r2SCAN gives SrLa2Ir9 (space group R-3m) a main component V_zz of the EFG tensor at Sr of 8.08 ×10²¹ V/m², a η_Q(Sr) of 0.00, an abs(C_Q) for Sr of 59.6 MHz, a highest-frequency Sr NQR line of 9.93 MHz and a η_Q(La) of 0.00.
r2SCAN predicts that MgV4S8 (space group P-1) has a main component V_zz of the EFG tensor at Mg of -0.78 ×10²¹ V/m², a η_Q(Mg) of 0.58, an abs(C_Q) for Mg of 3.76 MHz and a highest-frequency Mg NQR line of 1.07 MHz.
r2SCAN predicts that SrFe2As2 (space group I4/mmm) has a main component V_zz of the EFG tensor at As of 0.92 ×10²¹ V/m², a η_Q(As) of 0.40, an abs(C_Q) for As of 6.95 MHz and a highest-frequency As NQR line of 3.56 MHz.
r2SCAN gives YZnF5 (space group C2/c) a main component V_zz of the EFG tensor at Y of -6.65 ×10²¹ V/m², a η_Q(Y) of 0.23, a main component V_zz of the EFG tensor at Zn of 5.35 ×10²¹ V/m², a η_Q(Zn) of 0.65, an abs(C_Q) for Zn of 15.8 MHz and a highest-frequency Zn NQR line of 4.42 MHz.
r2SCAN+rVV10 gives NaTlAg2Cl6 (space group R3) a main component V_zz of the EFG tensor at Na of 0.13 ×10²¹ V/m², a η_Q(Na) of 0.00, an abs(C_Q) for Na of 0.327 MHz, a highest-frequency Na NQR line of 0.164 MHz, a main component V_zz of the EFG tensor at Tl of 0.59 ×10²¹ V/m² and a η_Q(Tl) of 0.00.
r2SCAN predicts that Ca8InGa2 (space group C2/m) has a main component V_zz of the EFG tensor at Ga of -3.38 ×10²¹ V/m², a η_Q(Ga) of 0.75, an abs(C_Q) for Ga of 14.0 MHz and a highest-frequency Ga NQR line of 7.61 MHz.
r2SCAN predicts that Ag3Bi4O12 (space group Im-3) has a main component V_zz of the EFG tensor at Ag of 1.45 ×10²¹ V/m², a η_Q(Ag) of 0.16, a main component V_zz of the EFG tensor at Bi of 9.49 ×10²¹ V/m², a η_Q(Bi) of 0.00, an abs(C_Q) for Bi of 96.8 MHz and a highest-frequency Bi NQR line of 16.1 MHz.
r2SCAN+rVV10 gives Rb2Y2HfSe6 (space group C2/m) a main component V_zz of the EFG tensor at Hf of 1.68 ×10²¹ V/m², a η_Q(Hf) of 0.89, an abs(C_Q) for Hf of 137 MHz and a highest-frequency Hf NQR line of 26.8 MHz.